Calculations on Ca$_2$CuO$_3$ [Immm, No. 71] with PET-MAD-S 1.6 (machine-learned potential) yield a volume of the conventional unit cell (12 atoms) of 148.7 Å³ and a volume per atom of 12.39 Å³.

Calculations on MnNiAs [F-43m, No. 216] with PBE yield a volume of the conventional unit cell of 179.6 Å³ and a number of formula units Z of 4.

Calculations on TiAl2Si [I-4m2] with r2SCAN yield a volume of the conventional unit cell (Z = 2) of 116.9 Å³.

Calculations on SrCu$_2$O$_3$ [I4$_1$/amd, No. 141] with r2SCAN yield a volume of the conventional unit cell (24 atoms) of 321.4 Å³.

With MACE-MPA-0 (machine-learned potential), we obtain for Ca2NiO4 [Fd-3m] a volume of the conventional unit cell (56 atoms) of 769.3 Å³ and a volume per atom of 13.74 Å³.

Calculations on clausthalite (PbSe) with PBEsol yield a volume of the conventional unit cell of 227.4 Å³, a number of formula units Z of 4 and a volume per atom of 28.42 Å³.

Calculations on Ru3CoNi4 [P4/mmm] with PBEsol yield a volume of the conventional unit cell (Z = 1) of 92.62 Å³.

Calculations on SiO$_2$ [I-4, No. 82] with r²SCAN+D3(BJ) yield a volume of the conventional unit cell of 372.7 Å³ and a number of atoms in the cell of 24.

Calculations on AcNi2 [Fd-3m] with r2SCAN yield a volume of the conventional unit cell of 427.0 Å³ and a number of atoms in the cell of 24.

Calculations on In$_4$Se$_3$ [Pnnm, No. 58] with r²SCAN+D4 yield a volume of the conventional unit cell of 799.7 Å³ and a number of formula units Z of 4.

Calculations on Ta$_2$AuAg [Pmmm, No. 47] with PBE yield a volume of the conventional unit cell of 70.44 Å³ and a number of atoms in the cell of 4.

With rVV10, we obtain for GeBiSbTe4 [R3m] a volume of the conventional unit cell (hexagonal axes, 21 atoms) of 685.8 Å³.

Calculations on MgFe$_2$O$_4$ [Imma, No. 74] with PBEsol, at 300 K with vibrations, on the crystal relaxed again in that yield a volume of the conventional unit cell (28 atoms) of 287.3 Å³.

With r2SCAN, we obtain for BaPtO3 [Pnma] a volume of the conventional unit cell of 309.8 Å³ and a number of atoms in the cell of 20.

Calculations on TiTaNbMo$_6$ [P312, No. 149] with TM yield a volume of the conventional unit cell of 144.4 Å³, a number of formula units Z of 1 and a volume per atom of 16.05 Å³.

Calculations on NiAuSn4 [P4/mmm] with PET-OMat-S (machine-learned potential) yield a volume of the conventional unit cell (Z = 1) of 141.0 Å³.